DFT results

With DFT-PBEsol, we obtain for Mg$_{2}$H$_{3}$F (space group Imma) a cell volume V of 247.4 Å³ and a number of atoms in the cell of 24. Calculations on intermetallic TiTaMoGa (space group P4mm) with DFT-r2SCAN yield a cell volume V (4 atoms) of 64.44 Å³. With PBE+D3(BJ), we obtain for SiO2 (space group Fd-3m) a cell volume V (Z = 8) of 413.1 Å³. Calculations on TlNbOBr$_{4}$ (space group P4) with r²SCAN+rVV10 yield a cell volume V of 202.2 Å³, a number of formula units Z of 1 and a volume per atom of 28.89 Å³. Calculations on MgAg$_{2}$SnTe$_{4}$ (magnesium silver tin telluride) (space group Aem2) with DFT-r2SCAN yield a cell volume V of 1076 Å³ and a number of atoms in the cell of 32. With rVV10, we obtain for SbBSe (space group R$\bar{3}$m) a cell volume V (hexagonal axes) of 356.2 Å³ and a number of atoms in the cell of 18. Calculations on Li$_{3}$As (lithium arsenide) (space group P6$_{3}$/mmc) with MACE-MPA-0 (machine-learned potential) yield a cell volume V (Z = 2) of 130.4 Å³. With MS2, we obtain for TbVO4 (space group I41/amd) a cell volume V of 319.7 Å³, a number of atoms in the cell of 24 and a volume per atom of 13.32 Å³. With r²SCAN+U, we obtain for LiNiAsO$_{4}$ (space group P4$_{1}$22) a cell volume V of 270.5 Å³ and a number of formula units Z of 4. With DFT-r2SCAN, we obtain for ordered YCuSe$_{0.5}$S$_{1.5}$ (space group P$\bar{1}$) a cell volume V (16 atoms) of 306.6 Å³. Calculations on intermetallic BaSrAg (space group Pbca) with DFT-r2SCAN yield a cell volume V (Z = 8) of 1027 Å³. With RPBE, we obtain for In$_{2}$GaN$_{3}$ (indium gallium nitride) (space group Cc) a cell volume V of 363.0 Å³, a number of atoms in the cell of 24 and a volume per atom of 15.13 Å³. With r²SCAN+U, we obtain for YNiO$_{3}$ (yttrium nickelate) (space group P2$_{1}$/c) a cell volume V (20 atoms) of 212.0 Å³. Calculations on VClBr$_{3}$ (space group Pmn2$_{1}$) with rev-vdW-DF2 yield a cell volume V (10 atoms) of 319.9 Å³ and a volume per atom of 31.99 Å³. Calculations on intermetallic Cu$_{2}$AgZn$_{2}$Al$_{2}$ (space group C2/m) with DFT-r2SCAN yield a cell volume V (14 atoms) of 195.6 Å³. With DFT-PBEsol, we obtain for SrMn$_{2}$P$_{2}$ (strontium manganese phosphide) (space group Fmmm) a cell volume V of 328.3 Å³ and a number of formula units Z of 4. Calculations on BaPa$_{2}$O$_{6}$ (barium protactinium oxide) (space group R$\bar{3}$m) with DFT-r2SCAN yield a cell volume V (hexagonal axes) of 403.9 Å³, a number of atoms in the cell of 27 and a volume per atom of 14.96 Å³. With DFT-PBEsol, we obtain for GaAlO3 (space group Imma) a cell volume V (20 atoms) of 183.3 Å³. Calculations on Ra$_{4}$Nb$_{6}$O$_{13}$ (radium niobium oxide) (space group I4/mmm) with DFT-r2SCAN yield a cell volume V of 679.0 Å³ and a number of atoms in the cell of 46. Calculations on Hf$_{3}$TiAlSi$_{3}$ (hafnium titanium aluminum silicide) (space group Pm) with DFT (LDA) yield a cell volume V (Z = 1) of 130.1 Å³. With PET-MAD-S 1.6+D3(BJ) (machine-learned potential), we obtain for B$_{2}$NP (space group Pmma) a cell volume V (Z = 2) of 95.76 Å³. With DFT-PBEsol, we obtain for LuSc$_{3}$In$_{2}$F$_{14}$ (lutetium scandium indium fluoride) (space group Imm2) a cell volume V of 587.9 Å³ and a number of atoms in the cell of 40. With DFT-PBEsol, we obtain for Ti$_{2}$O$_{2}$N (space group C2/m) a cell volume V (Z = 4) of 208.6 Å³. With optB88-vdW, we obtain for Ca$_{2}$BiF (calcium bismuth fluoride) (space group P4/nmm) a cell volume V (Z = 2) of 194.8 Å³. With DFT-PBEsol, we obtain for δ2-molybdenum mononitride a cell volume V of 39.50 Å³ and a number of formula units Z of 2. With DFT-PBEsol, we obtain for β-barium hexafluorozirconate a cell volume V (32 atoms) of 473.5 Å³. Calculations on intermetallic FeRhNi$_{2}$ (space group P4/mmm) with DFT-PBEsol yield a cell volume V of 46.21 Å³, a number of formula units Z of 1 and a volume per atom of 11.55 Å³. Calculations on K$_{2}$Ba$_{2}$GaGe$_{2}$ (potassium barium gallium germanide) (space group Cmcm) with DFT-r2SCAN yield a cell volume V of 1198 Å³ and a number of formula units Z of 4. With DFT-PBEsol, we obtain for LaPO4 (space group P21/c) a cell volume V (24 atoms) of 303.8 Å³ and a volume per atom of 12.66 Å³. Calculations on CdCo$_{2}$P$_{2}$ (cadmium cobalt phosphide) (space group I4/mmm) with vdW-DF3-opt1 yield a cell volume V of 132.1 Å³ and a number of atoms in the cell of 10. With DFT-r2SCAN, we obtain for TaTi3C4 (space group Pm-3m) a cell volume V (8 atoms) of 83.53 Å³ and a volume per atom of 10.44 Å³. Calculations on spinel sodium molybdate with DFT (LDA) yield a cell volume V of 711.2 Å³, a number of formula units Z of 8 and a volume per atom of 12.70 Å³.